Simulation summary

compound  symmetry  theory  result
GaScO3  Cm  GGA-PBEsol  cell volume 223.8 Å³; number of formula units Z 4; volume per atom 11.19 Å³
cubic SnTiBa2O6  Fm-3m  GGA-PBEsol  conventional cell volume 529.3 Å³; number of formula units Z 4
tetragonal NiSb2O4  P42/mbc  r2SCAN+U+rVV10  unit cell volume 415.0 Å³; number of formula units Z 4; volume per atom 14.82 Å³
cubic Ti4C3N  Pm-3m  GGA-PBEsol  volume of the unit cell (Z = 1) 77.80 Å³